Computed values

Formula & Space group & Method & Result \\
\hline
Cs4Sb2O5 & Cm & r2SCAN+rVV10 & volume 26.4 Å³ per atom \\
NiSe2O5 & Pbcn & r2SCAN+U & magnetic moment 0.00 μB per atom \\
Ti4Ta2Nb2W & P-1 & DFT-r2SCAN & elastic constant (C45) 8.5 GPa; elastic constant (C46) 2.2 GPa; elastic constant (C56) 10.4 GPa \\
KCuNpCl6 & P-31c & r2SCAN+U+rVV10 & other spins edge below the valence band top 0.11 eV; other spins edge above the conduction band bottom 0.51 eV \\